DFT results

CsRbI2 (R-3m)
functional: DFT (r2SCAN)
unit-cell volume (hexagonal axes): 656.5 Å³
number of formula units Z: 3

monoclinic RbSrTaS4 (P21/m, monoclinic)
functional: r2SCAN+rVV10
volume of the unit cell (14 atoms): 410.2 Å³
volume per atom: 29.30 Å³